Compound, Space group, Method, Remark, Result
chalcopyrite Ga2SbAs, -, r²SCAN+rVV10, -, net magnetic moment 0.00 μB/formula unit
In8Ga7Al16RhO48, P2, HSE06, -, net magnetisation per formula unit 0.00 μ_B
CaBiO2Cl, Pnma, HSE06+D3, -, total magnetic moment per formula unit 0.00 μB
Pr2SnSi2Se8, Cc, r2SCAN, 4f moments left out, magnetic moment per formula unit 0.00 μB